According to r2SCAN+U, Cs2 F5 K1 O1 V1 (I4mm) has a magnetic moment of 1.0 μB/formula unit.
According to HSE06, Mn1 Pt4 Zn3 (Pmmm) (remark: another spin order may be lower) has a magnetic moment per formula unit of 4.82 μB.
According to r2SCAN+rVV10, As3 Ge3 Ti10 (P-62m) has a total magnetic moment of 0.00 μB per formula unit.
At the r2SCAN level, double perovskite Sr2CuIrO6 shows a magnetic moment of 0.00 μB/formula unit.